DFT results

Li5Mo7N12 (C2/m), face: (0 0 1) by r2SCAN meta-GGA -> surface energy γ of the (001) face with its energetically favored termination 0.23 J m⁻²